First-principles data

Task: estimate the r2SCAN result for monoclinic CaScO5As (space group #15).
Answer: c-axis hole effective mass 0.50 m_0 and hole mass along the b-axis 28 m_0